Crystal & Symmetry & Method & Result \\
\hline
NbRu3O8 & R-3, no. 148 & GFN1-xTB (tight binding) & unit cell volume (hexagonal axes, 36 atoms) 355.1 Å³; volume per atom 9.863 Å³ \\
Mn5Si3O12 & Ia-3d & r2SCAN+D4 & volume of the conventional unit cell (160 atoms) 1634 Å³ \\
PbHgS2 & P3m1, no. 156 & rev-vdW-DF2 & conventional cell volume (4 atoms) 122.0 Å³ \\
PbCu2Te3 & Imm2, no. 44 & r2SCAN+rVV10 & volume of the unit cell 350.3 Å³; number of atoms in the cell 12 \\